Simulation summary

| compound | symmetry | method | result |
|---|---|---|---|
| PtPd | P-6m2 | PBEsol | cell volume V (2 atoms) 29.68 Å³; volume per atom 14.84 Å³ |
| rhombohedral YLaO$_{3}$ | R32, rhombohedral | PBEsol | conventional cell volume (hexagonal axes) 469.8 Å³; number of atoms in the cell 30 |
| tetragonal Mg$_{2}$HfSnO$_{6}$ | I4/m, tetragonal | MACE-MPA-0 (machine-learned potential) | unit cell volume 246.5 Å³; number of atoms in the cell 20 |
| cubic HfZr$_{3}$O | Pm$\bar{3}$m, cubic | r2SCAN | unit cell volume 93.23 Å³; number of atoms in the cell 5; volume per atom 18.65 Å³ |
| trigonal La$_{9}$CoNi$_{2}$Bi$_{3}$ | P$\bar{3}$m1, trigonal | PBEsol | cell volume (15 atoms) 447.7 Å³ |
| monoclinic Rb$_{4}$Ge(P$_{2}$S$_{6}$)$_{2}$ | C2/c, monoclinic | BEEF-vdW | unit-cell volume 2534 Å³; number of atoms in the cell 84 |
| orthorhombic ScHTeSe | Cmc2$_{1}$, orthorhombic | rev-vdW-DF2 | conventional cell volume 377.0 Å³; number of formula units Z 4 |
| tetragonal magnesium dicarbide | I4/mmm, tetragonal | PBE | conventional cell volume 78.38 Å³; number of atoms in the cell 6 |